Simulation summary

ordered WSe$_{1.5}$S$_{0.5}$ (space group P$\bar{6}$m2) (at 300 kelvin) was studied in r2SCAN+rVV10, where its third-order force as a percentage of the second-order force for classical thermal displacements equals 12, its four-phonon percentage of the total scattering rate of heat-carrying phonons equals 3 and its percentage of lattice thermal conductivity from wave-like tunnelling equals 0.00.
HfZrO4 (space group Cmmm) (+1.5% biaxial strain in the (100) plane) was studied in r²SCAN, where its lattice parameter a equals 6.801 Å, its b-axis lattice constant equals 6.961 Å, its cell length c equals 3.281 Å, its mass per unit volume equals 7.135 g/cm³, its mean distance to the closest neighbouring atom equals 2.093 Å and its minimum first-shell distance around Hf equals 2.073 Å.
MnNiAs (space group Pnma) was studied in r²SCAN, where its mass per unit volume equals 7.53 g/cm³, its E$_{compound}$ − E$_{competing}$ phases equals 17 meV/atom, its E$_{coh}$ equals 3.98 eV/atom and its Fermi-level density of states equals 0.24 per eV per atom.
Within r2SCAN with HSE06 band edges, a Ga-site vacancy (V$_{Ga}$) in beta-Ga$_2$O$_3$ (Wyckoff site 4i, x = 0.09, y = 0, z = 0.29) (remark: further charges may be stable) is found to have a number of unpaired spins in charge state +3 of 0.00, a number of unpaired spins in charge state +2 of 1, a number of unpaired spins in charge state +1 of 2, a number of unpaired spins in charge state -2 of 1 and a number of unpaired spins in charge state -3 of 0.00.
Within HSE06, Tb$_2$CdS$_4$ (space group Fd$\bar{3}$m) (remark: 4f levels left out) is found to have a calculated energy gap of 2.0 eV.
KBaPSe$_4$ (space group Pnma) was studied in r2SCAN+rVV10, where its magnetic moment per atom equals 0.0 μ_B/atom.
Within r²SCAN, the (110) face of Mg$_2$ZnSeS$_2$ (space group Cmc2$_1$) (outermost layer MgZnSeS, subsurface Mg$_2$S$_2$, from the bulk band edges) is found to have a surface electron affinity χ of 3.2 eV.
CsCrP$_2$Se$_2$S$_5$ (space group C2) was studied in r2SCAN+rVV10, where its energy offset ΔE to the next same-spin valence band equals 0.04 eV.
Within r2SCAN+rVV10 shifted to the HSE06 gap, RbTlAg$_2$Cl$_6$ (space group R3) is found to have a calculated absorption edge offset above E$_g$ of 0.21 eV, a direct absorption edge (α = 10 μm⁻¹) of 2.50 eV, an α$_{direct}$ at λ = 589 nm of 1.4 per μm and an ideal solar conversion efficiency of a 0.5 micron thick PV cell without phonon-assisted absorption of 20.6 %.
theta-Al$_2$O$_3$ was studied in Boltzmann equation in r2SCAN+rVV10, where its proportion of κ$_L$ due to wave-like phonon tunnelling at 300 K (Boltzmann equation, r2SCAN) equals 1.09 %, its max/min LTC anisotropy at 300 K (DFT-r2SCAN + BTE) equals 1.81, its lattice thermal conductivity along the least conductive direction at 300 K (BTE, r2SCAN) equals 29.60 W/mK, its mean fractional phonon linewidth at T = 300 K from r²SCAN Boltzmann transport calculations equals 0.67 % and its average lattice thermal conductivity at 300 K (r2SCAN+rVV10) equals 40.1 W/mK. When Al2O3 (phase not stated) is measured, the thermal conductivity is 40 W/(m K) (273.2 K, typical value).
Within r2SCAN+rVV10, TlLaIn$_2$Cl$_6$ (space group R3) is found to have a number of electrons in occupied 6s states per Tl atom of 1.9, a thallium 6s band centre (filled states only, valence band top at zero) of -3.65 eV, a number of electrons in occupied 6p states per Tl atom of 0.8, a number of electrons in occupied 5d states per La atom of 1.5, a number of electrons in occupied 4f states per La atom of 0.2 and a lanthanum 4f band centre (filled states only, valence band top at zero) of -2.17 eV.
Within Stillinger-Weber (force field), Hg4S2SeTe (space group Cm) is found to have a lowest zone-center optical phonon frequency (negative if imaginary) of 44.37 cm-1.
Within HSE06, SrInAlS4 (space group P4/nbm) is found to have a calculated minimum direct energy gap of 3.610 eV and a hole conductivity effective mass (directional harmonic mean) of 1.039 m₀.
Ra$_4$Au (space group Pm$\bar{3}$m) was studied in r²SCAN, where its Ra 6d partial density of states at the Fermi level per eV per Ra atom equals 0.46 and its Au 5d partial density of states at the Fermi level per eV per Au atom equals 0.016.
LaPtAlGe$_2$ (space group I4mm) was studied in r²SCAN, where its average net Bader charge per La atom equals 1.59 e, its average net Bader charge per Pt atom equals -1.74 e, its average net Bader charge per Al atom equals 1.44 e and its average net Bader charge per Ge atom equals -0.64 e.
Sr$_2$CdO$_2$ClBr (space group I4mm) (cell parameters taken from Sr$_2$ZnO$_2$ClBr) was studied in r²SCAN, where its static dielectric constant κ equals 13.
Within SevenNet-0 (machine-learned potential), Ag$_2$InSbSe$_4$ (space group Cmme) is found to have a Hill-averaged shear modulus G$_H$ of 15.54 GPa, an isotropic Young's modulus in the Voigt–Reuss–Hill (VRH) scheme of 42.58 GPa, a maximum zone-centre vibrational frequency of the computational cell of 157.8 cm-1, an energy relative to the I$\bar{4}$m2 ordering of 2.618 meV/atom, a Voigt-Reuss-Hill Poisson ratio ν$_{VRH}$ of 0.370 and a longitudinal acoustic velocity (polycrystalline average) of 3.360 km s⁻¹.
Sc$_2$NbCo$_5$B$_2$ (space group P4/mbm) was studied in r²SCAN, where its formation energy from the elements equals -0.4 eV/atom.
C$_{22}$H$_{18}$N$_4$O$_6$ (space group P$\bar{1}$) was studied in r2SCAN+rVV10, where its CBM effective mass equals 2.80 m₀.
ZnMnF$_6$ (space group P312) was studied in WC, where its largest atomic spin magnetic moment equals 2.674 Bohr magnetons.
Within r²SCAN, δ-SrSiO$_3$ is found to have an average net Bader charge per Sr atom of 1.67 e, an average net Bader charge per Si atom of 3.30 e and an average net Bader charge per O atom of -1.66 e.
NbNiGa (space group F$\bar{4}$3m) was studied in r²SCAN, where its CBM effective mass equals 0.50 m₀.
C$_{12}$H$_{12}$Br$_2$MnN$_4$O$_2$ (space group C2/c) was studied in r2SCAN+rVV10, where its magnetic moment per atom equals 0.0 μ_B/atom.
CsSn3Br7 (space group C2/m) was studied in r2SCAN+rVV10 shifted to the HSE06 gap, where its refractive index at 30° from [001] at a wavelength of 589 nm equals 2.42, its refractive index at 589 nm for light polarized at 43° to a equals 2.57 and its refractive index along the b axis at 589 nm equals 2.75.